r2SCAN predicts that V_Si–Au_Si in diamond cubic elemental silicon has a pairing energy ((Au_Si-V_Si)[-1] from Au_Si[-1] + V_Si[0], positive if bound) of 3.66 eV. r²SCAN+rVV10 with HSE06 band edges gives Nb_Ti in TiHf2S6 [C2/m] an ε(0/+1) − Ev of 0.92 eV and an Ec − ε(0/+1) of 0.39 eV. mBEEF predicts that Ga4CdSb4Se [R3m] has a calculated Eg^dir of 0.253 eV. r2SCAN predicts that GaPd6Mg [Cmmm] has a bandwidth of hyperbolic dispersion of 0.00 eV, a C* of 5, a CIE 1976 lightness (L*) of 82, a color coordinate a* of 0.00, a CIELAB yellow-blue coordinate b* of 5 and a lowest principal plasma energy of 3.82 eV. r²SCAN+rVV10 gives a neutral S vacancy in 3R-NbS2 [R3m] (site 3a at 0 0 0.42, S-rich) an energy of formation of 2.54 eV. r2SCAN gives Ga2Sc2Te [R-3m] an interband imaginary permittivity ε″ at 3 eV of 11 and an interband imaginary permittivity ε″ at 5 eV of 9.9. r2SCAN predicts that RhTlF6 [R-3] has a static εr of 7.4. r²SCAN+rVV10 gives Sb4Se3S3 [Pmc21] an elastic shear modulus of 16.5 GPa, a Young modulus of 41.8 GPa, a Poisson ratio (ν) of 0.27, a volumetric mass density of 5.26 g cm⁻³, an incompressibility K of 27.2 GPa and a universal anisotropic index of 1.7. r²SCAN+rVV10 predicts that a Ta3Al2C(100) [P4132]/Si2CN4(100) [Aea2] stack has a closest atomic contact across the interface of 1.49 Å and an interface dipole barrier of -0.62 eV. r2SCAN gives Pt7CaSr2Si2 [R-3m] an electronic DOS at the Fermi energy of 0.33 per eV per atom. r2SCAN gives Lu4Sr3O9 [R3] an average on-site force constant of Sr of 115 N/m, an average on-site force constant of Lu of 274 N/m and an average on-site force constant of O of 153 N/m. r2SCAN predicts that CuLaO3 [P21/c] has a La 5d PDOS per atom integrated over occupied states of 1.1, a mean energy of the filled lanthanum 5d states measured from the valence band edge of -2.67 eV, a La 4f PDOS per atom integrated over occupied states of 0.2, a mean energy of the filled lanthanum 4f states measured from the valence band edge of -1.68 eV, a Cu 3d PDOS per atom integrated over occupied states of 9.0 and a mean energy of the filled copper 3d states measured from the valence band edge of -2.96 eV.